## Am1 Rb1 S2 [No. 166]
r²SCAN+rVV10 results
E above hull: 0.0 meV/atom
cohesive energy per atom: 4.28 eV/atom
DOS(EF): 0.58 per eV per atom
band-structure Sommerfeld coefficient γ_band: 5.44 mJ/(mol K²)
ρ: 5.77 g/cm3
energy of formation including the spin-orbit interaction: -1.918 eV/atom

## C15 HfZn2 [Fd-3m]
DFT (r2SCAN) results
vib. entropy (50 K): 10.8 J/(mol K)
vib. entropy (100 K): 38.7 J/(mol K)
vib. entropy (200 K): 81.6 J/(mol K)
vib. entropy (298 K): 109.8 J/(mol K)
vib. entropy (600 K): 160.8 J/(mol K)
vib. entropy (1000 K): 198.9 J/(mol K)

## Al2 O7 Sm2 Sr1 [No. 139]
DFT (r2SCAN) results
CV,m at 50 K: 32 J/(mol K)
CV,m at 100 K: 90 J/(mol K)
CV,m at 200 K: 179 J/(mol K)
CV,m at 298 K: 227 J/(mol K)
CV,m at 600 K: 277 J/(mol K)
CV,m at 1000 K: 290 J/(mol K)

## Ir3 Ni1 [No. 123], (110) surface plane, 3.8 Å slab
PBEsol+DMFT results
Sommerfeld constant: 19.436 mJ/(mol K²)

## Ba1 Mg2 Sb2 [No. 164]
r²SCAN+rVV10 results
CV,m at 50 K: 49.0 J/(mol K)
CV,m at 100 K: 88.0 J/(mol K)
CV,m at 200 K: 112.5 J/(mol K)
CV,m at 298 K: 119.0 J/(mol K)
CV,m at 600 K: 123.5 J/(mol K)
CV,m at 1000 K: 124.0 J/(mol K)

## TiGeTe [P4/nmm]
r²SCAN+rVV10 results
E above hull: 0.0 meV/atom
cohesive energy per atom: 4.47 eV/atom
DOS(EF): 0.25 per eV per atom
band-structure Sommerfeld coefficient γ_band: 1.77 mJ/(mol K²)
ρ: 6.62 g/cm3
energy of formation including the spin-orbit interaction: -0.643 eV/atom

## Hf1 Nb5 [No. 65]
DFT (r2SCAN) results
E above hull: 43 meV/atom
cohesive energy per atom: 6.38 eV/atom
DOS(EF): 1.50 per eV per atom
band-structure Sommerfeld coefficient γ_band: 21.24 mJ/(mol K²)
ρ: 9.55 g/cm3
energy of formation including the spin-orbit interaction: 0.041 eV/atom

## Ba1 O6 Rh1 Ru1 [No. 149]
DFT (r2SCAN) results
vib. entropy (50 K): 20.7 J/(mol K)
vib. entropy (100 K): 56.7 J/(mol K)
vib. entropy (200 K): 128.7 J/(mol K)
vib. entropy (298 K): 189.9 J/(mol K)
vib. entropy (600 K): 324.9 J/(mol K)
vib. entropy (1000 K): 434.7 J/(mol K)

## La1 N5 Si3 [No. 19]
DFT (r2SCAN) results
CV,m at 50 K: 15.3 J/(mol K)
CV,m at 100 K: 44.1 J/(mol K)
CV,m at 200 K: 96.3 J/(mol K)
CV,m at 298 K: 135.0 J/(mol K)
CV,m at 600 K: 190.8 J/(mol K)
CV,m at 1000 K: 210.6 J/(mol K)

## Ag2 Cl8 Pt1 Tl1 [No. 2]
r²SCAN+rVV10 results
E above hull: 82 meV/atom
cohesive energy per atom: 2.84 eV/atom
DOS(EF): 0.26 per eV per atom
band-structure Sommerfeld coefficient γ_band: 7.4 mJ/(mol K²)
ρ: 5.10 g/cm3
energy of formation including the spin-orbit interaction: -0.724 eV/atom

## Mo5 Si2 [No. 15]
PET-MAD, harmonic, on a structure that the potential relaxed and DFT didn't results
first phononic band gap edge ratio from a machine-learned interatomic potential (upper/lower, 1 when there is no gap): 1.13
zero-point energy from a machine-learned potential: 41.8 meV/atom
MLIP vibrational entropy S_vib at 298 K: 181.3 J/(mol K)

## Mo1 S1 Se3 Ti1 [No. 6]
PBEsol+DMFT results
Sommerfeld constant: 10.296 mJ/(mol K²)

## Ba1 Mg4 Pd2 [No. 136]
DFT (r2SCAN) results
E above hull: 10 meV/atom
cohesive energy per atom: 2.90 eV/atom
DOS(EF): 0.40 per eV per atom
band-structure Sommerfeld coefficient γ_band: 6.58 mJ/(mol K²)
ρ: 4.65 g/cm3

## rock-salt VC [Fm-3m]
DFT (PBEsol) results
isotropically averaged linear thermal expansion coefficient (TEC) at room temperature: 6.244 ppm/°C
Grüneisen coefficient at a temperature of 300 K: 1.853
isobaric heat capacity Cp at room temperature: 35.40 J/(mol K)
third-law entropy at 298.15 K: 27.96 J/(mol K)
lab value: linear thermal expansion coefficient = 7.3 10⁻⁶/K (B1 (NaCl), MC_x), heat capacity = 32.2 J/(mol K) (293 K), standard entropy = 6.77 cal/(mol K) (298 K, nonstoichiometric compound)

## Ir3 Ni4 [No. 139]
DFT (r2SCAN) results
E above hull: 76 meV/atom
cohesive energy per atom: 5.65 eV/atom
DOS(EF): 1.11 per eV per atom
band-structure Sommerfeld coefficient γ_band: 18.27 mJ/(mol K²)
ρ: 15.59 g/cm3
energy of formation including the spin-orbit interaction: 0.049 eV/atom

## Dy1 Mg1 [No. 221]
DFT (r2SCAN) results
E above hull: 0.0 meV/atom
DOS(EF): 1.28 per eV per atom
band-structure Sommerfeld coefficient γ_band: 6.06 mJ/(mol K²)
ρ: 5.70 g/cm3

## Co2 Ga9 Sc3 [No. 71]
DFT (r2SCAN) results
E above hull: 32 meV/atom
cohesive energy per atom: 3.85 eV/atom
DOS(EF): 0.19 per eV per atom
band-structure Sommerfeld coefficient γ_band: 6.4 mJ/(mol K²)
ρ: 6.63 g/cm3

## Hg3 Mg1 Te4 [No. 215]
DFT (PBEsol) results
Grüneisen coefficient at a temperature of 300 K: 0.415
isobaric heat capacity Cp at room temperature: 194.32 J/(mol K)
third-law entropy at 298.15 K: 398.24 J/(mol K)

## Ge1 Mg1 Sr1 [No. 62]
DFT (r2SCAN) results
CV,m at 50 K: 25.5 J/(mol K)
CV,m at 100 K: 51.6 J/(mol K)
CV,m at 200 K: 67.5 J/(mol K)
CV,m at 298 K: 71.4 J/(mol K)
CV,m at 600 K: 73.8 J/(mol K)
CV,m at 1000 K: 74.4 J/(mol K)

## As1 Se3 Sn1 [No. 186]
r²SCAN+rVV10 results
E above hull: 81 meV/atom
cohesive energy per atom: 3.16 eV/atom
DOS(EF): 0.51 per eV per atom
band-structure Sommerfeld coefficient γ_band: 6.00 mJ/(mol K²)
ρ: 5.84 g/cm3
energy of formation including the spin-orbit interaction: -0.227 eV/atom

## Cr3 Ga1 Ge1 V3 [No. 206]
r²SCAN, quasi-harmonic to first order, at constant pressure, with the electrons' part, if any results
r2SCAN isobaric heat capacity at room temperature: 188.0 J/(mol K)

## Ga1 Nb1 O6 W1 [No. 2]
PET-MAD, harmonic, on a structure that the potential relaxed and DFT didn't results
first phononic band gap edge ratio from a machine-learned interatomic potential (upper/lower, 1 when there is no gap): 1.06
zero-point energy from a machine-learned potential: 70.1 meV/atom
MLIP vibrational entropy S_vib at 298 K: 160.2 J/(mol K)

## PtIr2NiGe4 [Pm]
PBEsol+DMFT results
Sommerfeld constant: 4.080 mJ/(mol K²)

## Ca2Cu9Zn3 [C222]
DFT (r2SCAN) results
E above hull: 51 meV/atom
cohesive energy per atom: 3.22 eV/atom
DOS(EF): 0.36 per eV per atom
band-structure Sommerfeld coefficient γ_band: 11.8 mJ/(mol K²)
ρ: 6.98 g/cm3